{"formula": "Zr2HfMn2S8", "sg": "No. 12", "xc": "HSE03", "remark": "another spin order may be lower", "magnetic moment [μB per formula unit]": 9.99}
{"formula": "D03 triiron aluminide", "xc": "PBE", "total magnetization [μB per formula unit]": 5.98}